* K<sub>2</sub>AgCu<sub>2</sub>Cl<sub>6</sub> (C2/m, No. 12): r²SCAN+rVV10 energy above the hull (EAH) 49 meV per atom, E<sub>coh</sub> 3.18 eV/atom, density of states at the Fermi level 0.36 per eV per atom, bare Sommerfeld coefficient 9.3 mJ/(mol K²), density ρ 3.15 g cm⁻³
* Hf<sub>3</sub>Ni<sub>2</sub>Rh (Cmmm, No. 65): r2SCAN energy above the hull (EAH) 92 meV per atom, E<sub>coh</sub> 6.20 eV/atom, density of states at the Fermi level 0.64 per eV per atom, bare Sommerfeld coefficient 9.12 mJ/(mol K²), density ρ 12.83 g cm⁻³, SOC-corrected formation energy -0.566 eV/atom
* Er5CoSb2 (Pnma): r²SCAN+rVV10 energy above the hull (EAH) 0.0 meV per atom, density of states at the Fermi level 0.57 per eV per atom, bare Sommerfeld coefficient 10.72 mJ/(mol K²), density ρ 9.46 g cm⁻³, net magnetic moment excluding 4f moments 0.31 μB per formula unit
* Mg<sub>6</sub>CrVO<sub>8</sub> (P4/mmm, No. 123): r²SCAN+U energy above the hull (EAH) 89 meV per atom, density of states at the Fermi level 0.04 per eV per atom, bare Sommerfeld coefficient 1.6 mJ/(mol K²), density ρ 4.07 g cm⁻³
* La3Pt (Cmcm): r2SCAN energy above the hull (EAH) 41 meV per atom, E<sub>coh</sub> 5.03 eV/atom, density of states at the Fermi level 1.32 per eV per atom, bare Sommerfeld coefficient 12.44 mJ/(mol K²), density ρ 7.84 g cm⁻³, SOC-corrected formation energy -0.651 eV/atom
* Co<sub>7</sub>Ni<sub>2</sub> (P-31m, No. 162): r2SCAN energy above the hull (EAH) 32 meV per atom, E<sub>coh</sub> 4.70 eV/atom, density of states at the Fermi level 0.89 per eV per atom, bare Sommerfeld coefficient 18.81 mJ/(mol K²), density ρ 9.15 g cm⁻³
* La<sub>2</sub>Ac<sub>3</sub>N<sub>4</sub> (P-3m1, No. 164): r²SCAN+rVV10 energy above the hull (EAH) 6 meV per atom, E<sub>coh</sub> 5.66 eV/atom, density of states at the Fermi level 0.26 per eV per atom, bare Sommerfeld coefficient 5.49 mJ/(mol K²), density ρ 8.36 g cm⁻³, SOC-corrected formation energy -1.313 eV/atom
* GdIr<sub>2</sub>B<sub>2</sub> (Fddd, No. 70): r2SCAN energy above the hull (EAH) 0.0 meV per atom, E<sub>coh</sub> 6.95 eV/atom, density of states at the Fermi level 0.44 per eV per atom, bare Sommerfeld coefficient 5.25 mJ/(mol K²), density ρ 12.74 g cm⁻³, SOC-corrected formation energy -0.813 eV/atom
* MnIrTe<sub>4</sub> (P2/m, No. 10): r²SCAN+rVV10 energy above the hull (EAH) 40 meV per atom, E<sub>coh</sub> 3.85 eV/atom, density of states at the Fermi level 0.36 per eV per atom, bare Sommerfeld coefficient 5.10 mJ/(mol K²), density ρ 8.26 g cm⁻³, SOC-corrected formation energy -0.334 eV/atom
* La<sub>3</sub>RhZn (Fmmm, No. 69): r2SCAN energy above the hull (EAH) 47 meV per atom, E<sub>coh</sub> 4.20 eV/atom, density of states at the Fermi level 0.78 per eV per atom, bare Sommerfeld coefficient 9.15 mJ/(mol K²), density ρ 7.29 g cm⁻³
* HoPdGa<sub>2</sub> (Cmcm, No. 63): r2SCAN energy above the hull (EAH) 0.0 meV per atom, density of states at the Fermi level 0.37 per eV per atom, bare Sommerfeld coefficient 3.52 mJ/(mol K²), density ρ 9.45 g cm⁻³
* CrPd (Pnma, No. 62): r2SCAN energy above the hull (EAH) 48 meV per atom, E<sub>coh</sub> 3.89 eV/atom, density of states at the Fermi level 0.97 per eV per atom, bare Sommerfeld coefficient 4.56 mJ/(mol K²), density ρ 8.89 g cm⁻³
* Sc2Rh3In2 (R-3m): r2SCAN energy above the hull (EAH) 67 meV per atom, E<sub>coh</sub> 4.98 eV/atom, density of states at the Fermi level 0.47 per eV per atom, bare Sommerfeld coefficient 7.70 mJ/(mol K²), density ρ 8.17 g cm⁻³
* tricopper arsenide (Cu3As) (P-3m1, No. 164): r2SCAN energy above the hull (EAH) 59 meV per atom, E<sub>coh</sub> 3.58 eV/atom, density of states at the Fermi level 0.27 per eV per atom, bare Sommerfeld coefficient 2.52 mJ/(mol K²), density ρ 7.98 g cm⁻³ [lab value: Cu3As (domeykite, I-43d): density = 7.95 g/cm³ (calculated from cell, X-ray)]
* PdTe<sub>4</sub> (Pmna, No. 53): r²SCAN+rVV10 energy above the hull (EAH) 69 meV per atom, E<sub>coh</sub> 3.03 eV/atom, density of states at the Fermi level 0.38 per eV per atom, bare Sommerfeld coefficient 4.40 mJ/(mol K²), density ρ 7.29 g cm⁻³, SOC-corrected formation energy -0.140 eV/atom
* Zr<sub>3</sub>IrPtAuZn<sub>3</sub> (P-6, No. 174): r2SCAN energy above the hull (EAH) 0.0 meV per atom, E<sub>coh</sub> 4.95 eV/atom, density of states at the Fermi level 0.47 per eV per atom, bare Sommerfeld coefficient 9.90 mJ/(mol K²), density ρ 11.12 g cm⁻³, SOC-corrected formation energy -0.772 eV/atom
* BaSrBi (F-43m, No. 216): r²SCAN+rVV10 energy above the hull (EAH) 118 meV per atom, E<sub>coh</sub> 3.14 eV/atom, density of states at the Fermi level 0.55 per eV per atom, bare Sommerfeld coefficient 3.87 mJ/(mol K²), density ρ 5.35 g cm⁻³, SOC-corrected formation energy -0.885 eV/atom
* Sr<sub>5</sub>Mg<sub>3</sub> (P6<sub>3</sub>/mcm, No. 193): r2SCAN energy above the hull (EAH) 69 meV per atom, E<sub>coh</sub> 1.76 eV/atom, density of states at the Fermi level 0.84 per eV per atom, bare Sommerfeld coefficient 15.92 mJ/(mol K²), density ρ 2.44 g cm⁻³
* CaNi<sub>5</sub>Si<sub>3</sub> (Cmcm, No. 63): r2SCAN energy above the hull (EAH) 0.0 meV per atom, E<sub>coh</sub> 4.97 eV/atom, density of states at the Fermi level 0.43 per eV per atom, bare Sommerfeld coefficient 9.09 mJ/(mol K²), density ρ 5.67 g cm⁻³
* CoPd4Pt4 (I4/mmm): r2SCAN energy above the hull (EAH) 18 meV per atom, E<sub>coh</sub> 4.93 eV/atom, density of states at the Fermi level 0.94 per eV per atom, bare Sommerfeld coefficient 19.98 mJ/(mol K²), density ρ 15.77 g cm⁻³, SOC-corrected formation energy -0.056 eV/atom
* AgTcCl6 (C2/m): r²SCAN+rVV10 energy above the hull (EAH) 26 meV per atom, E<sub>coh</sub> 3.06 eV/atom, density of states at the Fermi level 0.30 per eV per atom, bare Sommerfeld coefficient 5.68 mJ/(mol K²), density ρ 3.64 g cm⁻³
* Pd<sub>3</sub>InSn<sub>2</sub> (P2<sub>1</sub>/m, No. 11): r2SCAN energy above the hull (EAH) 75 meV per atom, E<sub>coh</sub> 3.99 eV/atom, density of states at the Fermi level 0.28 per eV per atom, bare Sommerfeld coefficient 3.96 mJ/(mol K²), density ρ 9.47 g cm⁻³, SOC-corrected formation energy -0.447 eV/atom
* Ba2Pd6ZnSn (C2/m): r2SCAN energy above the hull (EAH) 64 meV per atom, E<sub>coh</sub> 3.92 eV/atom, density of states at the Fermi level 0.29 per eV per atom, bare Sommerfeld coefficient 6.8 mJ/(mol K²), density ρ 8.00 g cm⁻³, SOC-corrected formation energy -0.579 eV/atom
* Sc<sub>2</sub>CuGa<sub>2</sub> (P4/mbm, No. 127): r2SCAN energy above the hull (EAH) 63 meV per atom, E<sub>coh</sub> 4.07 eV/atom, density of states at the Fermi level 0.60 per eV per atom, bare Sommerfeld coefficient 7.05 mJ/(mol K²), density ρ 5.48 g cm⁻³